NaSrP (P-62m, hexagonal)
functional: HSE06
calculated band gap: 2.00 eV

half-Heusler TiNiSi, at p = 15 GPa
functional: GW (G0W0@PBE)
calculated band gap: 1.24 eV

β-Ge3N4
functional: HSE06
calculated band gap: 3.70 eV

SrCoF6 (R-3m, rhombohedral)
functional: r²SCAN+U
calculated band gap: 2.06 eV

cubic BAs (F-43m)
functional: GGA-PBEsol
calculated band gap: 1.08 eV
observed: band gap 1.81 eV (cubic)

Pt4TeS3 (I-42m)
functional: HSE06@PBE
calculated band gap: 1.19 eV

CuHgTeI (R3m)
functional: r²SCAN+rVV10
calculated band gap: 0.38 eV

LaNi2H4 (P6/mmm, hexagonal)
functional: r²SCAN
calculated band gap: 0.00 eV

Li3LuI6 (C2, monoclinic)
functional: HSE06
calculated band gap: 4.34 eV

Ba2PbTiO6 (Fm-3m)
functional: HSE06
calculated band gap: 2.60 eV

NiCoCl4 (Imma, orthorhombic)
functional: r²SCAN+U+rVV10
calculated band gap: 2.85 eV

double perovskite Ba2LuTaO6
functional: r²SCANh
calculated band gap: 4.90 eV

Be2(HSO4)2(SO4) (C2, monoclinic)
functional: GGA-PBE
calculated band gap: 6.06 eV

CsAgSi2Cl6 (Fm-3m, cubic)
functional: r²SCAN+rVV10
calculated band gap: 0.00 eV

TiMo2 (I4/mmm, tetragonal)
functional: r²SCAN+D4
calculated band gap: 0.00 eV

SnS2, freestanding sheet
functional: PBEsol+D3
calculated band gap: 1.51 eV